{"compound": "Sc4CON2", "space_group": "I4/mmm", "method": "r2SCAN", "cell volume V [Å³]": 185.9, "number of atoms in the cell": 16}
{"compound": "Ge1 Sb4 Si1 Zn2", "space_group": "I-42m, #121", "method": "PET-OMat-S (machine-learned potential)", "unit cell volume [Å³]": 464.1, "number of formula units Z": 2, "volume per atom [Å³]": 29.01}
{"compound": "Li4 S4 Zr1", "space_group": "I-42m, #121", "method": "r2SCAN", "unit cell volume (18 atoms) [Å³]": 399.0}
{"compound": "Ag1 Se2 Sn1", "space_group": "R-3m, #166", "method": "PBE", "unit cell volume (hexagonal axes, 12 atoms) [Å³]": 283.1}
{"compound": "Be2 N2 Sr1", "space_group": "I4/mcm, #140", "method": "r2SCAN", "unit cell volume [Å³]": 237.0, "number of formula units Z": 4, "volume per atom [Å³]": 11.85}
{"compound": "Mo1 Ta2 W3", "space_group": "Cmm2, #35", "method": "LDA", "unit cell volume (12 atoms) [Å³]": 191.7}
{"compound": "Cd4 Hg1 S1 Se4", "space_group": "R3m, #160", "method": "PBEsol", "unit-cell volume (hexagonal axes, 30 atoms) [Å³]": 830.8}
{"compound": "Mo1 Se7 Te1 W3", "space_group": "Pm, #6", "method": "PBE+D3(BJ)", "volume of the conventional unit cell [Å³]": 251.4, "number of formula units Z": 1, "volume per atom [Å³]": 20.95}